At the r2SCAN+rVV10 level, orthorhombic zirconium diselenide (ZrSe$_2$) in No. 59 shows a volume of the conventional unit cell (6 atoms) of 161.9 Å³.

At the DFT (LDA) level, trigonal Al$_3$Pt$_2$ in No. 164 shows a volume of the conventional unit cell of 77.43 Å³ and a number of atoms in the cell of 5.

According to mBEEF, monoclinic K$_2$Li$_2$O$_4$Pt in No. 12 has a unit cell volume (18 atoms) of 219.7 Å³.

According to DFT-PBEsol, tetragonal HgPb$_2$STe$_2$ in No. 139 has a unit cell volume (12 atoms) of 363.3 Å³.

According to r2SCAN+D4, HgU2O7 in R3m has a volume of the conventional unit cell (hexagonal axes, Z = 3) of 382.8 Å³.

At the r2SCAN+rVV10 level, rhombohedral InO$_2$Sn in No. 166 shows a unit-cell volume (hexagonal axes, 12 atoms) of 187.4 Å³ and a volume per atom of 15.62 Å³.

At the r2SCAN+rVV10 level, FrGdSe2 in R-3m shows a cell volume (hexagonal axes, 12 atoms) of 401.2 Å³ and a volume per atom of 33.43 Å³.

At the MACE-MPA-0 (machine-learned potential) level, trigonal HfMoN$_2$ in No. 164 shows a conventional cell volume (Z = 1) of 45.07 Å³.

According to DFT-r2SCAN, MgTiPd2Al2 in P-3m1 has a volume of the conventional unit cell (6 atoms) of 95.40 Å³ and a volume per atom of 15.90 Å³.

According to r2SCAN-L, tetragonal GaLa$_2$MgN in No. 123 has a unit cell volume (5 atoms) of 112.9 Å³ and a volume per atom of 22.58 Å³.

According to DFT-r2SCAN, orthorhombic ordered Sn$_{0.2}$Si$_{0.8}$ in No. 44 has a volume of the conventional unit cell of 453.3 Å³ and a number of atoms in the cell of 20.

According to MACE-MPA-0 (machine-learned potential), orthorhombic Fe$_3$Mn$_2$ in No. 69 has a unit cell volume (Z = 4) of 223.7 Å³ and a volume per atom of 11.18 Å³.

At the rev-vdW-DF2 level, monoclinic S$_2$SeSn$_4$Te in No. 6 shows a volume of the conventional unit cell of 219.2 Å³ and a number of atoms in the cell of 8.

According to PET-OMAD-S (machine-learned potential), ruthenium (Ru) has a volume of the unit cell (2 atoms) of 26.62 Å³.

At the DFT-r2SCAN level, hexagonal Ir$_3$Si$_2$Th in No. 191 shows a unit-cell volume (18 atoms) of 297.5 Å³.

According to MACE-MPA-0+D3(BJ) (machine-learned potential), triclinic MnReS$_4$ in No. 2 has a unit cell volume (Z = 2) of 210.1 Å³.